DFT results

With HSE06 with spin–orbit coupling, we obtain for Ge/Al0.625Ga0.375As on Ge(110) (remark: this method failed a lab check: barrier for electrons) a barrier height for electrons going from Ge to Al₀.₆₂₅Ga₀.₃₇₅As of 0.238 eV.

Calculations on the GaP/Al₀.₂₅Ga₀.₇₅As₀.₂₅P₀.₇₅ heterojunction, (001) orientation, at the in-plane lattice constant of GaP with HSE06 with spin–orbit coupling yield a barrier height for electrons going from GaP to Al₀.₂₅Ga₀.₇₅As₀.₂₅P₀.₇₅ of -0.149 eV, a barrier height for holes going from GaP to Al₀.₂₅Ga₀.₇₅As₀.₂₅P₀.₇₅ of -0.072 eV, a calculated energy gap of GaP of 2.218 eV and a calculated energy gap of Al₀.₂₅Ga₀.₇₅As₀.₂₅P₀.₇₅ of 1.997 eV.